DFT results

Q: What does r²SCAN give for Ti4AgC3 (P63/mmc)?
A: The plasma frequency is 2.90 eV, the rms Fermi velocity is 3.00 ×10⁵ m/s, the resistivity times mean free path is 19.2 ×10⁻¹⁶ Ω m², the lowest plasma frequency is 2.79 eV, the highest plasma frequency is 3.11 eV and the resistivity times mean free path along best axis is 17.2 ×10⁻¹⁶ Ω m².

Task: estimate the r²SCAN result for BiZnIr (I4/mmm, No. 139).
Answer: plasma frequency 4.64 eV, rms Fermi velocity 6.47 ×10⁵ m/s, resistivity times mean free path 15.4 ×10⁻¹⁶ Ω m², lowest plasma frequency 4.24 eV, highest plasma frequency 4.83 eV and resistivity times mean free path along best axis 14.2 ×10⁻¹⁶ Ω m²

Q: What does r²SCAN give for ZrGaAl (Pnma)?
A: The plasma frequency is 2.39 eV, the rms Fermi velocity is 4.75 ×10⁵ m/s, the resistivity times mean free path is 44.8 ×10⁻¹⁶ Ω m², the lowest plasma frequency is 2.30 eV, the highest plasma frequency is 2.54 eV and the resistivity times mean free path along best axis is 39.3 ×10⁻¹⁶ Ω m².

Q: What does r²SCAN give for RhV₂C (P6₃/mmc, No. 194)?
A: The plasma frequency is 4.46 eV, the rms Fermi velocity is 3.36 ×10⁵ m/s, the resistivity times mean free path is 9.42 ×10⁻¹⁶ Ω m², the lowest plasma frequency is 3.92 eV, the highest plasma frequency is 4.71 eV and the resistivity times mean free path along best axis is 8.83 ×10⁻¹⁶ Ω m².